crystal	symmetry	case	method	lowest optical phonon at the zone centre (negative if imaginary) [cm⁻¹]
rhombohedral Cd₂Zn₃S₂Se₃	R3m, no. 160	-	DFT-HSE06	31.28
hexagonal Hf₂SiO	P6₃/mmc, no. 194	under biaxial strain of +1.5% in the (0001) plane, other dimensions fixed	DFT-HSE06	56.18
BaSiF6	R-3m	+2% uniaxial strain along [0001]	HISS	30.92
rhombohedral MgSe	R3m, no. 160	+1.6% strain along [11̄00], no Poisson relaxation	DFT-r2SCAN	53.83